TaW7 in P4/mmm was studied in PBEsol+SOC, where its phonon energy below which half of the resistivity at 77 K lies equals 20 meV.

Within PBEsol+SOC, KAu5 in P6/mmm is found to have a phonon energy below which half of the resistivity at 77 K lies of 7.4 meV.

Within PBEsol+SOC, orthorhombic cupric telluride is found to have a phonon energy below which half of the resistivity at 77 K lies of 5.5 meV.

Within r2SCAN, Mg2Rh4AlGe in P4/mmm is found to have a phonon energy below which half of the resistivity at 77 K lies of 19 meV.

HfCuSn in P63mc, #186 was studied in r2SCAN, where its phonon energy below which half of the resistivity at 77 K lies equals 11 meV.

LaPdP in P63/mmc, #194 was studied in r2SCAN, where its phonon energy below which half of the resistivity at 77 K lies equals 15 meV.

HfGeS in P4/nmm, #129 was studied in r2SCAN, where its phonon energy below which half of the resistivity at 77 K lies equals 15 meV.

Within r2SCAN, TaTe3 in Cmcm, #63 is found to have a phonon energy below which half of the resistivity at 77 K lies of 10 meV.

Within PBEsol+SOC, ordered W0.5Mo0.5 in Fd-3m, #227 is found to have a phonon energy below which half of the resistivity at 77 K lies of 20 meV.

Within PBEsol+SOC, YPt5Al2 in I4/mmm, #139 is found to have a phonon energy below which half of the resistivity at 77 K lies of 11 meV.

Within r2SCAN, Ho2NiAs2 in P63/mmc, #194 is found to have a phonon energy below which half of the resistivity at 77 K lies of 7.5 meV.

Within r2SCAN, BaZn2 in C2/c is found to have a phonon energy below which half of the resistivity at 77 K lies of 5.8 meV.

Zr3PtCu2Al3 in P-62m was studied in PBEsol+SOC, where its phonon energy below which half of the resistivity at 77 K lies equals 17 meV.

Within r2SCAN, LaPtGe2 in Cmcm, #63 is found to have a phonon energy below which half of the resistivity at 77 K lies of 9.8 meV.

SrPtGe in P213 was studied in PBEsol+SOC, where its phonon energy below which half of the resistivity at 77 K lies equals 8.6 meV.

Pt5AgSi in P4/mmm, #123 was studied in r2SCAN, where its phonon energy below which half of the resistivity at 77 K lies equals 10 meV.

Within PBEsol+SOC, Ca2ZrIr3 in P63/mmc, #194 is found to have a phonon energy below which half of the resistivity at 77 K lies of 7.7 meV.

Sc6SiSe5 in C2/m, #12 was studied in r2SCAN, where its phonon energy below which half of the resistivity at 77 K lies equals 17 meV.

Within PBEsol+SOC, LaIr3B2 in P6/mmm, #191 is found to have a phonon energy below which half of the resistivity at 77 K lies of 7.8 meV.

Within r2SCAN, LaAl2Ge2 in P-3m1, #164 is found to have a phonon energy below which half of the resistivity at 77 K lies of 11 meV.

SrAu3In3 in Pmmn, #59 was studied in r2SCAN, where its phonon energy below which half of the resistivity at 77 K lies equals 6.0 meV.

Within r2SCAN, orthorhombic tungsten monoboride is found to have a phonon energy below which half of the resistivity at 77 K lies of 17 meV.

Zr8C5N3 in R-3m, #166 was studied in r2SCAN, where its phonon energy below which half of the resistivity at 77 K lies equals 23 meV.